Computed values

[DFT-r2SCAN] Cs1 In1 Nb1 Te4 Tl1 (I222): average distance from In to its 4 nearest neighbors = 3.234 Å